DFT results

Ni3La2Si (P6_3/mmc, no. 194) by r2SCAN -> electric field gradient V_zz at La 4.15 ×10²¹ V/m², asymmetry parameter of the electric field gradient at La 0.00, La quadrupolar coupling constant C_Q (absolute value) 20.7 MHz, highest La NQR frequency 4.43 MHz, electric field gradient V_zz at Ni -2.00 ×10²¹ V/m², asymmetry parameter of the electric field gradient at Ni 0.75
VMgTlBr6 (C2, no. 5) by r2SCAN+U+rVV10 -> electric field gradient V_zz at Tl -4.72 ×10²¹ V/m², asymmetry parameter of the electric field gradient at Tl 0.24, electric field gradient V_zz at Mg 0.175 ×10²¹ V/m², asymmetry parameter of the electric field gradient at Mg 0.47, Mg quadrupolar coupling constant C_Q (absolute value) 0.843 MHz, highest Mg NQR frequency 0.243 MHz
RbAsH2 (Pmmn) by r2SCAN -> electric field gradient V_zz at Rb 1.33 ×10²¹ V/m², asymmetry parameter of the electric field gradient at Rb 0.57, Rb quadrupolar coupling constant C_Q (absolute value) 4.28 MHz, highest Rb NQR frequency 2.25 MHz, electric field gradient V_zz at As -32.3 ×10²¹ V/m², asymmetry parameter of the electric field gradient at As 0.62
In2MgF8 (C2/m, no. 12) by r2SCAN -> electric field gradient V_zz at Mg -1.91 ×10²¹ V/m², asymmetry parameter of the electric field gradient at Mg 0.56, Mg quadrupolar coupling constant C_Q (absolute value) 9.19 MHz, highest Mg NQR frequency 2.61 MHz, electric field gradient V_zz at In -9.80 ×10²¹ V/m², asymmetry parameter of the electric field gradient at In 0.46
Al2CuPt2CoTi2 (P-4m2, no. 115) by r2SCAN -> electric field gradient V_zz at Cu -0.53 ×10²¹ V/m², asymmetry parameter of the electric field gradient at Cu 0.23, Cu quadrupolar coupling constant C_Q (absolute value) 2.80 MHz, highest Cu NQR frequency 1.41 MHz
Ag2La2O2TeS (P4mm, no. 99) by r2SCAN -> electric field gradient V_zz at Te 23.2 ×10²¹ V/m², asymmetry parameter of the electric field gradient at Te 0.00, electric field gradient V_zz at S 1.66 ×10²¹ V/m², asymmetry parameter of the electric field gradient at S 0.00, S quadrupolar coupling constant C_Q (absolute value) 2.79 MHz, highest S NQR frequency 1.39 MHz
CoYGe3 (Cmmm, no. 65) by r2SCAN -> electric field gradient V_zz at Y 2.16 ×10²¹ V/m², asymmetry parameter of the electric field gradient at Y 0.62, electric field gradient V_zz at Co -3.04 ×10²¹ V/m², asymmetry parameter of the electric field gradient at Co 0.24, Co quadrupolar coupling constant C_Q (absolute value) 30.9 MHz, highest Co NQR frequency 6.57 MHz
Co2FeGd2 (Immm, no. 71) by r2SCAN -> electric field gradient V_zz at Gd -13.8 ×10²¹ V/m², asymmetry parameter of the electric field gradient at Gd 0.51, Gd quadrupolar coupling constant C_Q (absolute value) 423 MHz, highest Gd NQR frequency 220 MHz, electric field gradient V_zz at Fe 5.96 ×10²¹ V/m², asymmetry parameter of the electric field gradient at Fe 0.81
AlAuCu2 (P4/mmm, no. 123) by r2SCAN -> electric field gradient V_zz at Cu -2.45 ×10²¹ V/m², asymmetry parameter of the electric field gradient at Cu 0.18, Cu quadrupolar coupling constant C_Q (absolute value) 13.0 MHz, highest Cu NQR frequency 6.56 MHz, electric field gradient V_zz at Al 0.15 ×10²¹ V/m², asymmetry parameter of the electric field gradient at Al 0.00
PdRh2CaC (P4/mmm, no. 123) by r2SCAN -> electric field gradient V_zz at Ca -0.65 ×10²¹ V/m², asymmetry parameter of the electric field gradient at Ca 0.00, Ca quadrupolar coupling constant C_Q (absolute value) 0.643 MHz, highest Ca NQR frequency 0.138 MHz, electric field gradient V_zz at Rh 2.14 ×10²¹ V/m², asymmetry parameter of the electric field gradient at Rh 0.24
AuCdRbSe2 (Cmme, no. 67) by r2SCAN+rVV10 -> electric field gradient V_zz at Se -9.48 ×10²¹ V/m², asymmetry parameter of the electric field gradient at Se 0.98
RbK2UCl6 (R3) by r2SCAN+U -> electric field gradient V_zz at Rb 1.37 ×10²¹ V/m², asymmetry parameter of the electric field gradient at Rb 0.00, Rb quadrupolar coupling constant C_Q (absolute value) 4.42 MHz, highest Rb NQR frequency 2.21 MHz
Rb2MnV2O6Cl2 (Iba2) by r2SCAN+U -> electric field gradient V_zz at Rb 2.02 ×10²¹ V/m², asymmetry parameter of the electric field gradient at Rb 0.11, Rb quadrupolar coupling constant C_Q (absolute value) 6.51 MHz, highest Rb NQR frequency 3.26 MHz, electric field gradient V_zz at Mn -8.37 ×10²¹ V/m², asymmetry parameter of the electric field gradient at Mn 0.36
Ga6PdCa2 (C2/m, no. 12) by r2SCAN -> electric field gradient V_zz at Ca 0.52 ×10²¹ V/m², asymmetry parameter of the electric field gradient at Ca 0.88, Ca quadrupolar coupling constant C_Q (absolute value) 0.513 MHz, highest Ca NQR frequency 0.101 MHz, electric field gradient V_zz at Pd 1.70 ×10²¹ V/m², asymmetry parameter of the electric field gradient at Pd 0.34
Cs3As2F9 (P-3m1) by r2SCAN -> electric field gradient V_zz at As -14.2 ×10²¹ V/m², asymmetry parameter of the electric field gradient at As 0.00, As quadrupolar coupling constant C_Q (absolute value) 107 MHz, highest As NQR frequency 53.3 MHz
Ag5Au6Ge (Immm) by r2SCAN -> electric field gradient V_zz at Ge 0.71 ×10²¹ V/m², Ge quadrupolar coupling constant C_Q (absolute value) 3.36 MHz, highest Ge NQR frequency 0.559 MHz
V3TaSe8 (P-6m2, no. 187) by r2SCAN+rVV10 -> electric field gradient V_zz at Ta -17.1 ×10²¹ V/m², asymmetry parameter of the electric field gradient at Ta 0.00, Ta quadrupolar coupling constant C_Q (absolute value) 1313 MHz, highest Ta NQR frequency 281 MHz
NaCo(SO4)F·2H2O (P21/m) by r2SCAN+U -> electric field gradient V_zz at F 6.79 ×10²¹ V/m², asymmetry parameter of the electric field gradient at F 0.71
Nb2RhCu (P4/mmm) by r2SCAN -> electric field gradient V_zz at Nb -1.58 ×10²¹ V/m², asymmetry parameter of the electric field gradient at Nb 0.75, Nb quadrupolar coupling constant C_Q (absolute value) 12.2 MHz, highest Nb NQR frequency 1.94 MHz, electric field gradient V_zz at Rh -2.62 ×10²¹ V/m², asymmetry parameter of the electric field gradient at Rh 0.00
ThRaSb2 (R-3m, no. 166) by r2SCAN+rVV10 -> electric field gradient V_zz at Sb 1.30 ×10²¹ V/m², asymmetry parameter of the electric field gradient at Sb 0.00, Sb quadrupolar coupling constant C_Q (absolute value) 17.0 MHz, highest Sb NQR frequency 5.11 MHz
InHg4Br (P-1, no. 2) by r2SCAN -> electric field gradient V_zz at In 6.46 ×10²¹ V/m², asymmetry parameter of the electric field gradient at In 0.48, In quadrupolar coupling constant C_Q (absolute value) 121 MHz, highest In NQR frequency 19.7 MHz, electric field gradient V_zz at Br 7.35 ×10²¹ V/m², asymmetry parameter of the electric field gradient at Br 0.06
AlZn3Ni4 (P4/mmm, no. 123) by r2SCAN -> electric field gradient V_zz at Al -0.29 ×10²¹ V/m², asymmetry parameter of the electric field gradient at Al 0.00, Al quadrupolar coupling constant C_Q (absolute value) 1.03 MHz, highest Al NQR frequency 0.310 MHz
Y2MgGeO6 (R-3) by r2SCAN -> electric field gradient V_zz at Y 11.8 ×10²¹ V/m², asymmetry parameter of the electric field gradient at Y 0.00, electric field gradient V_zz at Mg 0.70 ×10²¹ V/m², asymmetry parameter of the electric field gradient at Mg 0.00, Mg quadrupolar coupling constant C_Q (absolute value) 3.36 MHz, highest Mg NQR frequency 1.01 MHz
Cr3NaSe3 (P6_3/m, no. 176) by r2SCAN -> electric field gradient V_zz at Na 0.033 ×10²¹ V/m², asymmetry parameter of the electric field gradient at Na 0.00, Na quadrupolar coupling constant C_Q (absolute value) 0.082 MHz, highest Na NQR frequency 0.041 MHz, electric field gradient V_zz at Cr 2.66 ×10²¹ V/m², asymmetry parameter of the electric field gradient at Cr 0.94
GaAuBa4 (C2/c, no. 15) by r2SCAN -> electric field gradient V_zz at Ga 4.10 ×10²¹ V/m², asymmetry parameter of the electric field gradient at Ga 0.95, Ga quadrupolar coupling constant C_Q (absolute value) 17.0 MHz, highest Ga NQR frequency 9.68 MHz
Ga4Zn3CuLa2 (P-4m2, no. 115) by r2SCAN -> electric field gradient V_zz at La 5.27 ×10²¹ V/m², asymmetry parameter of the electric field gradient at La 0.36, La quadrupolar coupling constant C_Q (absolute value) 26.3 MHz, highest La NQR frequency 5.55 MHz, electric field gradient V_zz at Cu -1.57 ×10²¹ V/m², asymmetry parameter of the electric field gradient at Cu 0.00
Ir3RhLa2As4 (P-4m2, no. 115) by r2SCAN -> electric field gradient V_zz at La 0.95 ×10²¹ V/m², asymmetry parameter of the electric field gradient at La 0.70, La quadrupolar coupling constant C_Q (absolute value) 4.74 MHz, highest La NQR frequency 0.963 MHz, electric field gradient V_zz at Rh -3.23 ×10²¹ V/m², asymmetry parameter of the electric field gradient at Rh 0.00
Cr2AlNaO8 (C2/m, no. 12) by r2SCAN -> electric field gradient V_zz at Na -0.86 ×10²¹ V/m², asymmetry parameter of the electric field gradient at Na 0.68, Na quadrupolar coupling constant C_Q (absolute value) 2.16 MHz, highest Na NQR frequency 1.16 MHz, electric field gradient V_zz at Al 0.185 ×10²¹ V/m², asymmetry parameter of the electric field gradient at Al 0.61
CoY6S4 (Cmcm, no. 63) by r2SCAN -> electric field gradient V_zz at Co -4.03 ×10²¹ V/m², asymmetry parameter of the electric field gradient at Co 0.30, Co quadrupolar coupling constant C_Q (absolute value) 41.0 MHz, highest Co NQR frequency 8.70 MHz
FeZrTaO6 (P42nm) by r2SCAN+U -> electric field gradient V_zz at Fe -1.77 ×10²¹ V/m², asymmetry parameter of the electric field gradient at Fe 0.32, electric field gradient V_zz at Zr 6.96 ×10²¹ V/m², asymmetry parameter of the electric field gradient at Zr 0.22, Zr quadrupolar coupling constant C_Q (absolute value) 29.6 MHz, highest Zr NQR frequency 8.81 MHz
Na2Ca3Br8 (C2/m) by r2SCAN+rVV10 -> electric field gradient V_zz at Na 0.33 ×10²¹ V/m², asymmetry parameter of the electric field gradient at Na 0.27, Na quadrupolar coupling constant C_Q (absolute value) 0.822 MHz, highest Na NQR frequency 0.416 MHz
In5CuS8 (F-43m, no. 216) by r2SCAN -> electric field gradient V_zz at Cu 0.00 ×10²¹ V/m²